Simulation summary

When monoclinic Y2IrGa6 [C2/m] is calculated with DFT (r2SCAN), the ε2 at 0.5 eV excluding the intraband (Drude) term is 59, the ε2 at 0.75 eV excluding the intraband (Drude) term is 44, the ε2 at 1 eV excluding the intraband (Drude) term is 36, the ε2 at 1.25 eV excluding the intraband (Drude) term is 33, the ε2 at 1.5 eV excluding the intraband (Drude) term is 25 and the ε2 at 2 eV excluding the intraband (Drude) term is 22.
We ran DFT (r2SCAN) on tetragonal SrMg9Au2 [I41/amd] and found that its ε2 at 0.5 eV excluding the intraband (Drude) term is 107, its ε2 at 0.75 eV excluding the intraband (Drude) term is 70, its ε2 at 1 eV excluding the intraband (Drude) term is 62, its ε2 at 1.25 eV excluding the intraband (Drude) term is 41, its ε2 at 1.5 eV excluding the intraband (Drude) term is 28 and its ε2 at 2 eV excluding the intraband (Drude) term is 14.
When trigonal CaPt2ZnSi2 [P-3m1] is calculated with DFT (r2SCAN), the ε2 at 0.5 eV excluding the intraband (Drude) term is 34, the ε2 at 0.75 eV excluding the intraband (Drude) term is 13, the ε2 at 1 eV excluding the intraband (Drude) term is 9.8, the ε2 at 1.25 eV excluding the intraband (Drude) term is 12, the ε2 at 1.5 eV excluding the intraband (Drude) term is 11 and the ε2 at 2 eV excluding the intraband (Drude) term is 10.
We ran DFT (r2SCAN) on hexagonal Sc3Zn2In3 [P-62m] and found that its ε2 at 0.5 eV excluding the intraband (Drude) term is 50, its ε2 at 0.75 eV excluding the intraband (Drude) term is 34, its ε2 at 1 eV excluding the intraband (Drude) term is 35, its ε2 at 1.25 eV excluding the intraband (Drude) term is 31, its ε2 at 1.5 eV excluding the intraband (Drude) term is 24 and its ε2 at 2 eV excluding the intraband (Drude) term is 19.
We ran r2SCAN+rVV10 on orthorhombic NiHfTe2 [Cmce] and found that its ε2 at 0.5 eV excluding the intraband (Drude) term is 15, its ε2 at 0.75 eV excluding the intraband (Drude) term is 19, its ε2 at 1 eV excluding the intraband (Drude) term is 12, its ε2 at 1.25 eV excluding the intraband (Drude) term is 9.1, its ε2 at 1.5 eV excluding the intraband (Drude) term is 9.1 and its ε2 at 2 eV excluding the intraband (Drude) term is 12.
When tetragonal Sr2Pd2Pt2P3 [I-4m2] is calculated with DFT (r2SCAN), the ε2 at 0.5 eV excluding the intraband (Drude) term is 26, the ε2 at 0.75 eV excluding the intraband (Drude) term is 18, the ε2 at 1 eV excluding the intraband (Drude) term is 25, the ε2 at 1.25 eV excluding the intraband (Drude) term is 21, the ε2 at 1.5 eV excluding the intraband (Drude) term is 15 and the ε2 at 2 eV excluding the intraband (Drude) term is 16.
When orthorhombic Er3Ag3Ga8 [Immm] is calculated with DFT (r2SCAN), the ε2 at 3 eV excluding the intraband (Drude) term is 21 and the ε2 at 5 eV excluding the intraband (Drude) term is 6.2.
We ran DFT (r2SCAN) on Y2Rh4Ga3Al [P-4m2] and found that its ε2 at 3 eV excluding the intraband (Drude) term is 9.8 and its ε2 at 5 eV excluding the intraband (Drude) term is 5.7.
When Sc5Ni4Cu [P4/mmm] is calculated with DFT (r2SCAN), the ε2 at 0.5 eV excluding the intraband (Drude) term is 24, the ε2 at 0.75 eV excluding the intraband (Drude) term is 18, the ε2 at 1 eV excluding the intraband (Drude) term is 16, the ε2 at 1.25 eV excluding the intraband (Drude) term is 8.3, the ε2 at 1.5 eV excluding the intraband (Drude) term is 6.0 and the ε2 at 2 eV excluding the intraband (Drude) term is 5.7.
We ran DFT (r2SCAN) on tetragonal YZrPt6 [P4/mmm] and found that its ε2 at 3 eV excluding the intraband (Drude) term is 26 and its ε2 at 5 eV excluding the intraband (Drude) term is 12.
When tetragonal TaAu4Zn5 [P4/mmm] is calculated with DFT (r2SCAN), the ε2 at 0.5 eV excluding the intraband (Drude) term is 98, the ε2 at 0.75 eV excluding the intraband (Drude) term is 59, the ε2 at 1 eV excluding the intraband (Drude) term is 36, the ε2 at 1.25 eV excluding the intraband (Drude) term is 22, the ε2 at 1.5 eV excluding the intraband (Drude) term is 18 and the ε2 at 2 eV excluding the intraband (Drude) term is 18.
When ZrPt4Zn3 [Pmma] is calculated with DFT (r2SCAN), the ε2 at 0.5 eV excluding the intraband (Drude) term is 30, the ε2 at 0.75 eV excluding the intraband (Drude) term is 34, the ε2 at 1 eV excluding the intraband (Drude) term is 38, the ε2 at 1.25 eV excluding the intraband (Drude) term is 46, the ε2 at 1.5 eV excluding the intraband (Drude) term is 33 and the ε2 at 2 eV excluding the intraband (Drude) term is 19.
We ran DFT (r2SCAN) on tetragonal CaNiPdAs2 [I-4m2] and found that its ε2 at 3 eV excluding the intraband (Drude) term is 8.9 and its ε2 at 5 eV excluding the intraband (Drude) term is 6.1.
We ran DFT (r2SCAN) on TaRhSi [Pnma] and found that its ε2 at 0.5 eV excluding the intraband (Drude) term is 36, its ε2 at 0.75 eV excluding the intraband (Drude) term is 30, its ε2 at 1 eV excluding the intraband (Drude) term is 34, its ε2 at 1.25 eV excluding the intraband (Drude) term is 29, its ε2 at 1.5 eV excluding the intraband (Drude) term is 33 and its ε2 at 2 eV excluding the intraband (Drude) term is 27.
When tetragonal LaOs2Si2 [I4/mmm] is calculated with DFT (r2SCAN), the ε2 at 0.5 eV excluding the intraband (Drude) term is 35, the ε2 at 0.75 eV excluding the intraband (Drude) term is 33, the ε2 at 1 eV excluding the intraband (Drude) term is 22, the ε2 at 1.25 eV excluding the intraband (Drude) term is 12, the ε2 at 1.5 eV excluding the intraband (Drude) term is 11 and the ε2 at 2 eV excluding the intraband (Drude) term is 8.9.
When monoclinic La5Pd5Pt2 [C2/m] is calculated with DFT (r2SCAN), the ε2 at 0.5 eV excluding the intraband (Drude) term is 68, the ε2 at 0.75 eV excluding the intraband (Drude) term is 37, the ε2 at 1 eV excluding the intraband (Drude) term is 24, the ε2 at 1.25 eV excluding the intraband (Drude) term is 20, the ε2 at 1.5 eV excluding the intraband (Drude) term is 19 and the ε2 at 2 eV excluding the intraband (Drude) term is 15.
We ran DFT (r2SCAN) on Y3RhAl3Sn2 [P-62m] and found that its ε2 at 3 eV excluding the intraband (Drude) term is 16 and its ε2 at 5 eV excluding the intraband (Drude) term is 8.5.
We ran DFT (r2SCAN) on tetragonal In4Sn5Bi [P4/mmm] and found that its ε2 at 3 eV excluding the intraband (Drude) term is 8.3 and its ε2 at 5 eV excluding the intraband (Drude) term is 1.4.
We ran DFT (r2SCAN) on tetragonal CaY4Pd5 [P4/mmm] and found that its ε2 at 0.5 eV excluding the intraband (Drude) term is 27, its ε2 at 0.75 eV excluding the intraband (Drude) term is 11, its ε2 at 1 eV excluding the intraband (Drude) term is 10, its ε2 at 1.25 eV excluding the intraband (Drude) term is 15, its ε2 at 1.5 eV excluding the intraband (Drude) term is 15 and its ε2 at 2 eV excluding the intraband (Drude) term is 7.8.
We ran DFT (r2SCAN) on Pt7AlSn2 [I4/mmm] and found that its ε2 at 0.5 eV excluding the intraband (Drude) term is 118, its ε2 at 0.75 eV excluding the intraband (Drude) term is 54, its ε2 at 1 eV excluding the intraband (Drude) term is 21, its ε2 at 1.25 eV excluding the intraband (Drude) term is 20, its ε2 at 1.5 eV excluding the intraband (Drude) term is 21 and its ε2 at 2 eV excluding the intraband (Drude) term is 21.
We ran r2SCAN+rVV10 on BaTeSe [Imm2] and found that its ε2 at 0.5 eV excluding the intraband (Drude) term is 0.21, its ε2 at 0.75 eV excluding the intraband (Drude) term is 0.19, its ε2 at 1 eV excluding the intraband (Drude) term is 2.1, its ε2 at 1.25 eV excluding the intraband (Drude) term is 1.5, its ε2 at 1.5 eV excluding the intraband (Drude) term is 1.0 and its ε2 at 2 eV excluding the intraband (Drude) term is 1.5.
When Ba2Sn6Bi [P-3m1] is calculated with DFT (r2SCAN), the ε2 at 3 eV excluding the intraband (Drude) term is 14 and the ε2 at 5 eV excluding the intraband (Drude) term is 4.7.
When orthorhombic Y2SiAs [Cmcm] is calculated with DFT (r2SCAN), the ε2 at 3 eV excluding the intraband (Drude) term is 14 and the ε2 at 5 eV excluding the intraband (Drude) term is 8.9.
When Sr2PtGa7 [P-4m2] is calculated with DFT (r2SCAN), the ε2 at 3 eV excluding the intraband (Drude) term is 14 and the ε2 at 5 eV excluding the intraband (Drude) term is 6.6.